Within DFT (PBEsol), SrLaCoH6(110) [F-43m] (10.3 Å thick film) is found to have a γ_surf of 0.84 J m⁻².

Within r2SCAN meta-GGA, SrCaOs6Pt2Sb24(4-1-32) [R-3] (remark: may be polar) is found to have a γ_surf of 1.09 J m⁻².

The (010) surface of iridarsenite (IrAs2) (terminated by As over Ir) was studied in r2SCAN meta-GGA, where its γ_surf equals 1.51 J m⁻².

Within r2SCAN meta-GGA, LiNi4Cd8(211) [I4/mmm] (nonmagnetic calculation) is found to have a γ_surf of 1.03 J m⁻².

The (112) surface of CuAu-ordered GaAlAs2 [P-4m2] was studied in r2SCAN meta-GGA, where its γ_surf equals 0.79 J m⁻².

Within r²SCAN+rVV10, the (101) surface of Ba3InP3 [Pnma] (ending in Ba (out of Ba2P) over BaP (out of Ba2P) and P) is found to have a γ_surf of 0.63 J m⁻².

Within r2SCAN meta-GGA, the (011) surface of InVO4 [Cmcm] (ending in 2 O over 2 O and V) is found to have a γ_surf of 0.76 J m⁻².

Within r²SCAN+rVV10, HgP2(321) [I4_122] is found to have a γ_surf of 0.63 J m⁻².

Within r2SCAN meta-GGA, Ni3Pt4Sn(114) [I4/mmm] (terminated by Ni3Pt4Sn over Ni3Pt4Sn) is found to have a γ_surf of 1.52 J m⁻².

VO(121) [Pmmn] was studied in r2SCAN meta-GGA, where its γ_surf equals 1.94 J m⁻².

Within r2SCAN meta-GGA, Hf3AlC(011) [Cmcm] is found to have a γ_surf of 2.10 J m⁻².

LaYMn2As2Te2(101) [Pmm2] was studied in r²SCAN+rVV10, where its γ_surf equals 0.90 J m⁻².

Within r²SCAN+rVV10, VWAsP(011) [Pmn2_1] is found to have a γ_surf of 1.75 J m⁻².

The (111) surface of ZrAl2Si [I-4m2] was studied in r2SCAN meta-GGA, where its γ_surf equals 1.46 J m⁻².

Within r2SCAN meta-GGA, the (010) surface of NiGeTe [Pca21] (no spin) is found to have a γ_surf of 0.36 J m⁻².

Within r²SCAN+rVV10, the (010) surface of GaO(NO3) [Pca2_1] is found to have a γ_surf of 0.12 J m⁻².

Within BEEF-vdW, Sc2SiSe(11-20) [R-3m] (7.6 Å thick film) (remark: doubtful: it includes the strain energy of another functional's geometry) is found to have a γ_surf of 1.26 J m⁻².

The (001) surface of MgGeAs2 [I-42d] (ending in half a plane of As over MgGe) was studied in r2SCAN meta-GGA, where its γ_surf equals 0.81 J m⁻².

Within r²SCAN+rVV10, the (100) surface of Nb3Ir4Al2Sb3 [P-43m] is found to have a γ_surf of 2.37 J m⁻².

Within r²SCAN+rVV10, Ga7AlSb4As4(102) [P2] is found to have a γ_surf of 0.77 J m⁻².

The (001) surface of ZrTaN [P4/nmm] was studied in r2SCAN meta-GGA, where its γ_surf equals 1.77 J m⁻².

Within r2SCAN meta-GGA, Ra2Sn(001) [Pnma] is found to have a γ_surf of 0.40 J m⁻².

orthorhombic GdAlO3(120) was studied in r2SCAN meta-GGA, where its γ_surf equals 1.73 J m⁻².

Within r²SCAN+rVV10, Cd3Te2Se(010) [Cc] is found to have a γ_surf of 0.40 J m⁻².